First-principles data

1. orthorhombic SnGe5C2 in No. 35: HSE conventional cell volume 288.4 Å³, number of atoms in the cell 16
2. alpha-cristobalite germania in No. 92: GGA-PBEsol conventional cell volume (Z = 4) 178.5 Å³
3. monoclinic Nb3Li2NaO6 in No. 8: r²SCAN conventional cell volume 243.9 Å³, number of formula units Z 2
4. monoclinic B5N3As2 in No. 8: MACE-MPA-0 (machine-learned potential) (remark: doubtful: it relaxed to a cell whose proportions differ from the given one's by over 8%) conventional cell volume (20 atoms) 175.0 Å³
5. orthorhombic LiZnN (lithium zinc nitride) in No. 62: r2SCAN+rVV10 conventional cell volume (12 atoms) 116.4 Å³, volume per atom 9.700 Å³
6. monoclinic AlCuP4 in No. 14: r²SCAN conventional cell volume 454.8 Å³, number of atoms in the cell 24, volume per atom 18.95 Å³
7. rhombohedral BiCa2Br in No. 166: r²SCAN conventional cell volume (hexagonal axes, 12 atoms) 396.1 Å³
8. GaC3N5 in P1: r2SCAN+rVV10 conventional cell volume 1148 Å³, number of atoms in the cell 72
9. hexagonal BiSnAu2 in No. 187: r²SCAN conventional cell volume (Z = 1) 98.10 Å³
10. Hf2SnO5 in P-1: r2SCAN+rVV10 conventional cell volume 460.5 Å³, number of atoms in the cell 32
11. tetragonal CrNbO4 (chromium niobate) in No. 119: GGA-PBEsol conventional cell volume (Z = 2) 141.9 Å³, volume per atom 11.83 Å³
12. tetragonal ZnCuAgSiTe4 in No. 82: GGA-PBEsol conventional cell volume 439.6 Å³, number of formula units Z 2
13. tetragonal WP (tungsten phosphide) in No. 109: PET-OMAD-S (machine-learned potential) conventional cell volume 114.3 Å³, number of atoms in the cell 8
14. ZrV6MnFe in Cm: r²SCAN conventional cell volume 241.4 Å³, number of formula units Z 2, volume per atom 13.41 Å³
15. trigonal ThCs2F6 in No. 164: r²SCAN conventional cell volume (9 atoms) 193.6 Å³, volume per atom 21.51 Å³
16. tetragonal Sn3Si in No. 115: GGA-PBE conventional cell volume 128.5 Å³, number of formula units Z 1